According to r²SCAN, NaPtF6 [R-3] has a bandgap calculated with spin–orbit coupling (SOC) of 0.19 eV.

At the GGA-PBEsol level, In2GaAs2Sb [Cm] shows a wavenumber of the lowest-lying optical phonon at the Brillouin zone centre (negative if imaginary) of 43.14 cm⁻¹, an average lattice thermal conductivity at room temperature of 10.03 W/m·K and a Tr(κL)/3 at room temperature with zero isotopic mass variance of 10.07 W/m·K.

At the r²SCAN level, TlCr3S5 [C2/m] shows an electron mass parallel to the b-axis of 1.7 mₑ, an electron effective mass in a direction tilted 6 degrees from the perpendicular to the ab plane of 2.1 mₑ and an electron effective mass at 6° from the a axis of 6.2 mₑ.

According to r²SCAN+rVV10, Ca2GaBiSb [Pmmn] has a relative change in magnetic moment per unit volumetric strain, (dM/M)/(dV/V) of -0.02 and an incompressibility K of 42.0 GPa.

According to r²SCAN, Ba2Pt5P [I4mm] has a bulk modulus of 114 GPa.

At the r²SCAN+U shifted to the HSE06 gap level, Ca3Fe7Si6O24 [P1] shows a theoretical excess of the optical onset over the energy gap of 0.30 eV, a direct absorption onset at α = 10 μm⁻¹ of 4.04 eV, an absorption coefficient at 589 nm from direct transitions of 0.00 per μm and an ideal solar conversion efficiency of a 0.5 micron thick PV cell without phonon-assisted absorption of 4.5 %.

According to r²SCAN, Nb6NiRu [Pm-3] has a Re(ε) at 633 nm of -9.5 and an imaginary part of the dielectric function at 633 nm of 39.

According to LDA, In2GaBSb2P2 [Pmm2] has a mean density of states in a window of roughly ±0.2 eV centred on EF of 0.140 states/eV per atom.

At the r²SCAN with spin–orbit coupling level, negative charge carriers (e⁻) in Bi2(SO4)3 [C2/c] (remark: The electrons are so heavy that they may hop rather than move in bands, which the calculation assumes) shows a highest power factor normalised by the relaxation time at room temperature of 5.6 ×10¹⁰ W/(m K² s), a highest power factor normalised by the relaxation time at 600 K of 8.7 ×10¹⁰ W/(m K² s) and a highest power factor normalised by the relaxation time at 900 K of 9.9 ×10¹⁰ W/(m K² s).

According to r²SCAN+rVV10 with HSE06 band edges, InAs(110) with a SrCl2(111) overlayer has a VBM of SrCl2 relative to InAs of -3.25 eV and a CBM of SrCl2 relative to InAs of 3.11 eV.

At the r²SCAN level, CaBi2RuO8 [P2/m] shows an oxygen 2p occupation number per atom of 4.9 and a centre of gravity of the occupied O 2p states with respect to the Fermi energy of -3.51 eV.

At the GGA-PBEsol level, Cs2RhCl2Br4 [I4/mmm] shows a magnetic moment of 0.10 μ_B/atom.

According to r²SCAN, Bi3(Se2O5)(SeO3)3F [P21] has a highest polar LO phonon frequency of 868 cm⁻¹.

According to rVV10, Pb3CdSSe3 [Imm2] (+1% biaxial strain parallel to (001)) has a theoretical energy gap of 0.82 eV.

According to HSE, tetragonal PbTiO3 [P4mm] (+1% biaxial strain in the (110) plane) has a theoretical minimum vertical band gap of 4.028 eV.

At the r²SCAN+rVV10 shifted to the HSE06 gap level, C6H16FeN2O6P2 [P-1] shows a direct absorption onset at α = 1 μm⁻¹ of 3.41 eV, a theoretical excess of the optical onset over the energy gap of 0.01 eV, a direct absorption onset at α = 10 μm⁻¹ of 3.41 eV, an absorption coefficient at 589 nm from direct transitions of 0.00 per μm and an ideal solar conversion efficiency of a 0.5 micron thick PV cell without phonon-assisted absorption of 1.5 %.